First-principles data

compound & space group & theory & remark & result \\
\hline
In$_3$O$_2$ & R$\bar{3}$m, No. 166 & DFT (PBEsol) & - & unit cell volume (hexagonal axes) 267.3 Å³; number of formula units Z 3 \\
CsRbGe$_2$I$_6$ & Pm, No. 6 & PET-MAD-S 1.6 (machine-learned potential) & - & unit cell volume 445.4 Å³; number of formula units Z 1; volume per atom 44.54 Å³ \\
Li$_6$NBr$_3$ & P$\bar{3}$m1, No. 164 & MACE-MPA-0 (machine-learned potential) & - & volume of the conventional unit cell (Z = 1) 166.8 Å³; volume per atom 16.68 Å³ \\
tetragonal HfO$_2$ & - & optB88-vdW & - & cell volume 65.70 Å³; number of formula units Z 2 \\
IrAgCu3 & Cm & HSE06 hybrid DFT & - & volume of the unit cell (10 atoms) 136.0 Å³; volume per atom 13.60 Å³ \\
NaTi$_2$TaO$_6$ & R$\bar{3}$, No. 148 & DFT (PBEsol) & - & cell volume (hexagonal axes) 352.6 Å³; number of atoms in the cell 30 \\
FeIr$_2$Ni & P4/mmm, No. 123 & RPBE & not the ground state & volume of the unit cell (4 atoms) 52.84 Å³ \\
Er$_2$NO & R$\bar{3}$m, No. 166 & r2SCAN meta-GGA & not the ground state & volume of the conventional unit cell (hexagonal axes, Z = 3) 165.9 Å³ \\
La$_3$Ag$_3$As$_4$ & C2/m, No. 12 & r2SCAN meta-GGA & - & volume of the unit cell 523.8 Å³; number of formula units Z 2 \\
Hf$_2$N$_2$Te & P$\bar{3}$m1, No. 164 & r2SCAN meta-GGA & - & conventional cell volume (Z = 1) 81.75 Å³ \\
ScAlN2 & R-3m & r2SCAN+rVV10 & - & conventional cell volume (hexagonal axes) 117.2 Å³; number of formula units Z 3 \\
KGaSn$_2$Se$_6$ & P1, No. 1 & r2SCAN+rVV10 & - & volume of the unit cell (20 atoms) 595.0 Å³; volume per atom 29.75 Å³ \\
Al$_3$BN$_4$ & P$\bar{6}$m2, No. 187 & rVV10 & - & unit cell volume (8 atoms) 99.92 Å³; volume per atom 12.49 Å³ \\
Zn3BeTe4 & I-42m & HSE06 hybrid DFT & - & unit cell volume (16 atoms) 435.0 Å³ \\
Th$_3$Si$_2$S & Immm, No. 71 & r2SCAN meta-GGA & - & volume of the unit cell (12 atoms) 317.4 Å³ \\
ZrN & R3m & optB88-vdW & - & unit cell volume (hexagonal axes) 148.4 Å³; number of formula units Z 6 \\
MgZrCu & P4/nmm, No. 129 & r2SCAN meta-GGA & - & cell volume 111.8 Å³; number of formula units Z 2; volume per atom 18.63 Å³ \\
Sr2CoAl8 & P4/mmm & r2SCAN meta-GGA & - & unit-cell volume 216.6 Å³; number of formula units Z 1 \\
infinite-layer LaNiO$_2$ & - & mBEEF & doubtful & cell volume V (4 atoms) 52.60 Å³; volume per atom 13.15 Å³ \\
Cd$_2$ZnSe$_2$S & Cmc2$_1$, No. 36 & r2SCAN+rVV10 & - & volume of the unit cell 601.0 Å³; number of formula units Z 4 \\
Ni$_5$SnSb & P4/mmm, No. 123 & r2SCAN+SOC & - & unit cell volume 97.20 Å³; number of atoms in the cell 7 \\
LuCo$_3$B$_2$ & P6/mmm, No. 191 & DFT (PBEsol) & - & volume of the unit cell (Z = 1) 61.70 Å³ \\
AgAuCuGa$_2$ & Fmm2, No. 42 & PET-OMat-S (machine-learned potential) & - & unit cell volume 328.2 Å³; number of formula units Z 4; volume per atom 16.41 Å³ \\
C$_6$H$_{14}$N$_4$O$_8$S$_2$ & Cc, No. 9 & r2SCAN+rVV10 & - & unit cell volume 1151 Å³; number of atoms in the cell 136 \\
WMoN$_2$ & P3m1, No. 156 & PET-MAD-S 1.6 (machine-learned potential) & - & unit-cell volume 47.36 Å³; number of atoms in the cell 4 \\
Sr$_4$SSe$_3$ & Cmmm, No. 65 & MACE-MPA-0+D3(BJ) (machine-learned potential) & - & cell volume V 468.7 Å³; number of formula units Z 2; volume per atom 29.29 Å³ \\
VNbTe$_4$ & P$\bar{6}$m2, No. 187 & PBE+D3(BJ) & - & unit-cell volume 148.5 Å³; number of formula units Z 1 \\
Fr$_6$Cl$_5$ & C2/m, No. 12 & r2SCAN+rVV10 & - & conventional cell volume (22 atoms) 1073 Å³; volume per atom 48.77 Å³ \\
YCu$_4$In & P6$_3$mc, No. 186 & r2SCAN meta-GGA & - & volume of the unit cell 185.4 Å³; number of formula units Z 2; volume per atom 15.45 Å³ \\
Ba2AgGa3Ge4 & P-4m2 & r2SCAN meta-GGA & - & conventional cell volume 228.7 Å³; number of atoms in the cell 10 \\
Ga$_6$Al$_2$P$_4$SbAs$_3$ & Cm, No. 8 & DFT (PBEsol) & - & unit-cell volume (32 atoms) 706.5 Å³; volume per atom 22.08 Å³ \\
CdCuZn$_2$O$_4$ & P2/m, No. 10 & DFT (PBEsol) & - & unit cell volume (Z = 1) 84.46 Å³ \\